* LuTaO4 (No. 14): r²SCAN (remark: elastically unstable) elastic stiffness constant C44 89.9 GPa, elastic stiffness constant C55 74.6 GPa, elastic stiffness constant C66 -5.0 GPa, elastic stiffness constant C15 33.1 GPa, elastic stiffness constant C25 35.5 GPa, elastic stiffness constant C35 9.1 GPa
* C14H28N2O12Zn (No. 2): r²SCAN+rVV10 elastic stiffness constant C45 6.6 GPa, elastic stiffness constant C46 -5.2 GPa, elastic stiffness constant C56 -2.7 GPa
* Al4B6O15 (R3): r²SCAN elastic stiffness constant C15 2.0 GPa
* Ba2MnNbO6 (No. 15): r²SCAN+U elastic stiffness constant C44 77.6 GPa, elastic stiffness constant C55 75.7 GPa, elastic stiffness constant C66 89.6 GPa, elastic stiffness constant C15 8.0 GPa, elastic stiffness constant C25 -20.1 GPa, elastic stiffness constant C35 -10.7 GPa
* K2SrP4O12 (No. 82): r²SCAN elastic stiffness constant C11 66.3 GPa, elastic stiffness constant C12 5.0 GPa, elastic stiffness constant C13 12.2 GPa, elastic stiffness constant C33 64.6 GPa, elastic stiffness constant C44 21.4 GPa, elastic stiffness constant C66 20.4 GPa
* YMgCuAg (No. 216): r²SCAN elastic stiffness constant C11 99.3 GPa, elastic stiffness constant C12 60.3 GPa, elastic stiffness constant C44 17.3 GPa
* SrCr4Se8 (No. 166): r²SCAN+rVV10 elastic stiffness constant C11 92.3 GPa, elastic stiffness constant C12 33.4 GPa, elastic stiffness constant C13 21.7 GPa, elastic stiffness constant C33 43.1 GPa, elastic stiffness constant C44 15.0 GPa, elastic stiffness constant C14 -8.4 GPa
* Ba4AsS2 (No. 63): r²SCAN+rVV10 elastic stiffness constant C44 11.6 GPa, elastic stiffness constant C55 19.8 GPa, elastic stiffness constant C66 29.1 GPa
* Mg6ZnIn5 (No. 10): r²SCAN elastic stiffness constant C44 24.1 GPa, elastic stiffness constant C55 21.8 GPa, elastic stiffness constant C66 19.5 GPa, elastic stiffness constant C15 2.5 GPa, elastic stiffness constant C25 0.4 GPa, elastic stiffness constant C35 1.1 GPa
* Sc3MnGa2 (No. 65): r²SCAN elastic stiffness constant C11 152 GPa, elastic stiffness constant C12 16.6 GPa, elastic stiffness constant C13 69.3 GPa, elastic stiffness constant C22 155 GPa, elastic stiffness constant C23 63.8 GPa, elastic stiffness constant C33 100 GPa
* Sr4Mg3In (No. 123): r²SCAN elastic stiffness constant C11 32.7 GPa, elastic stiffness constant C12 17.5 GPa, elastic stiffness constant C13 18.5 GPa, elastic stiffness constant C33 31.1 GPa, elastic stiffness constant C44 24.1 GPa, elastic stiffness constant C66 21.6 GPa
* ScPdAuSn (No. 216): r²SCAN (remark: elastically unstable) elastic stiffness constant C11 123 GPa, elastic stiffness constant C12 126 GPa, elastic stiffness constant C44 53.8 GPa
* Ti3WZn2 (No. 123): r²SCAN elastic stiffness constant C11 191 GPa, elastic stiffness constant C12 125 GPa, elastic stiffness constant C13 104 GPa, elastic stiffness constant C33 162 GPa, elastic stiffness constant C44 77.7 GPa, elastic stiffness constant C66 86.1 GPa
* CrMn4Ga (No. 12): r²SCAN elastic stiffness constant C44 93.7 GPa, elastic stiffness constant C55 66.8 GPa, elastic stiffness constant C66 88.8 GPa, elastic stiffness constant C15 -28.5 GPa, elastic stiffness constant C25 1.6 GPa, elastic stiffness constant C35 27.7 GPa
* AgGa(SO4)2 (No. 12): r²SCAN elastic stiffness constant C44 25.4 GPa, elastic stiffness constant C55 17.4 GPa, elastic stiffness constant C66 39.4 GPa, elastic stiffness constant C15 -16.9 GPa, elastic stiffness constant C25 -14.1 GPa, elastic stiffness constant C35 -18.8 GPa
* Ni4Si (No. 87): r²SCAN elastic stiffness constant C11 321 GPa, elastic stiffness constant C12 195 GPa, elastic stiffness constant C13 203 GPa, elastic stiffness constant C33 295 GPa, elastic stiffness constant C44 110 GPa, elastic stiffness constant C66 93.5 GPa
* Ga2TaNb2S6 (No. 155): r²SCAN+rVV10 elastic stiffness constant C11 163 GPa, elastic stiffness constant C12 41.4 GPa, elastic stiffness constant C13 7.0 GPa, elastic stiffness constant C33 32.0 GPa, elastic stiffness constant C44 12.6 GPa, elastic stiffness constant C14 -0.1 GPa
* Bi17W3O34 (No. 1): r²SCAN+U elastic stiffness constant C44 36.4 GPa, elastic stiffness constant C55 28.9 GPa, elastic stiffness constant C66 26.4 GPa, elastic stiffness constant C14 1.3 GPa, elastic stiffness constant C15 2.5 GPa, elastic stiffness constant C16 -3.0 GPa
* Ti2PdIn (No. 11): r²SCAN elastic stiffness constant C46 -4.1 GPa
* C6H4BrHgNO2 (C2/c): r²SCAN+rVV10 elastic stiffness constant C11 64.3 GPa, elastic stiffness constant C12 21.0 GPa, elastic stiffness constant C13 10.4 GPa, elastic stiffness constant C22 25.8 GPa, elastic stiffness constant C23 8.3 GPa, elastic stiffness constant C33 21.7 GPa
* Sc2Ti4Al3C3 (No. 15): r²SCAN elastic stiffness constant C11 285 GPa, elastic stiffness constant C12 69.0 GPa, elastic stiffness constant C13 46.1 GPa, elastic stiffness constant C22 282 GPa, elastic stiffness constant C23 46.1 GPa, elastic stiffness constant C33 263 GPa
* BaCaTi2O6 (Amm2): r²SCAN elastic stiffness constant C44 75.0 GPa, elastic stiffness constant C55 82.2 GPa, elastic stiffness constant C66 103 GPa
* Ca3Pd8Pt (No. 166): r²SCAN elastic stiffness constant C11 186 GPa, elastic stiffness constant C12 91.3 GPa, elastic stiffness constant C13 83.7 GPa, elastic stiffness constant C33 208 GPa, elastic stiffness constant C44 37.7 GPa, elastic stiffness constant C14 7.3 GPa
* TiMo5 (No. 65): r²SCAN elastic stiffness constant C44 86.8 GPa, elastic stiffness constant C55 151 GPa, elastic stiffness constant C66 92.3 GPa
* Na3Gd(CO3)3 (No. 40): r²SCAN and HSE06 elastic stiffness constant C11 149 GPa, elastic stiffness constant C12 38.7 GPa, elastic stiffness constant C13 49.1 GPa, elastic stiffness constant C22 139 GPa, elastic stiffness constant C23 47.5 GPa, elastic stiffness constant C33 80.1 GPa
* kieserite-type MnSeO4·H2O: r²SCAN+U elastic stiffness constant C44 17.5 GPa, elastic stiffness constant C55 28.2 GPa, elastic stiffness constant C66 14.8 GPa, elastic stiffness constant C15 -23.0 GPa, elastic stiffness constant C25 -8.2 GPa, elastic stiffness constant C35 -7.8 GPa